Computed values

Rh₄Cu₃BaO₁₂ (space group Im3̄, no. 204) by r2SCAN+U => field gradient's asymmetry (Rh) 0.00, field gradient Vzz (O) 8.93 ×10²¹ V/m², field gradient's asymmetry (O) 0.85, quadrupole coupling size (O) 5.53 MHz, highest NQR line (O) 1.50 MHz
AcB₃H₁₂ (space group Fm3̄c, no. 226) by r²SCAN => field gradient's asymmetry (H) 0.17, quadrupole coupling size (H) 0.121 MHz, highest NQR line (H) 0.096 MHz
Pt₅NpSi (space group P4/mmm, no. 123) by r²SCAN => field gradient's asymmetry (Si) 0.00
Ru₄BaAs₁₂ skutterudite by r²SCAN => field gradient's asymmetry (As) 0.59, quadrupole coupling size (As) 100 MHz, highest NQR line (As) 52.9 MHz
AuPdHf (space group P4/nmm, no. 129) by r²SCAN => field gradient's asymmetry (Hf) 0.00, field gradient Vzz (Pd) -5.66 ×10²¹ V/m², field gradient's asymmetry (Pd) 0.00
ordered Ga₀.₂₅Al₀.₇₅N (space group P4̄3m, no. 215) by r²SCAN => field gradient's asymmetry (N) 0.00, quadrupole coupling size (N) 0.896 MHz, highest NQR line (N) 0.672 MHz
Pt₇Ca₃B₂ (space group R3̄m, no. 166) by r²SCAN => field gradient's asymmetry (B) 0.00
MnZnRb₂F₆ (space group Fm3̄m, no. 225) by r2SCAN+U => field gradient's asymmetry (Mn) 0.00, quadrupole coupling size (Mn) 0.062 MHz, highest NQR line (Mn) 0.019 MHz, field gradient Vzz (F) 8.23 ×10²¹ V/m², field gradient's asymmetry (F) 0.00
Al₂Ag₄MgCa (space group R3̄m, no. 166) by r²SCAN => field gradient's asymmetry (Al) 0.00, quadrupole coupling size (Al) 5.06 MHz, highest NQR line (Al) 1.52 MHz
Cs2LiAmCl6 (space group Fm-3m) by r2SCAN+rVV10 => field gradient's asymmetry (Cl) 0.14, quadrupole coupling size (Cl) 7.62 MHz, highest NQR line (Cl) 3.82 MHz
OsAcRa₂O₆ (space group Fm3̄m, no. 225) by r²SCAN => field gradient's asymmetry (O) 0.04, quadrupole coupling size (O) 2.50 MHz, highest NQR line (O) 0.751 MHz
GaCr2Te4 (space group Fd-3m) by r2SCAN+rVV10 => field gradient's asymmetry (Te) 0.00
Y2RuIr3Ga4 (space group P-4m2) by r²SCAN => field gradient's asymmetry (Y) 0.89, field gradient Vzz (Ru) 13.8 ×10²¹ V/m², field gradient's asymmetry (Ru) 0.00, quadrupole coupling size (Ru) 153 MHz, highest NQR line (Ru) 46.0 MHz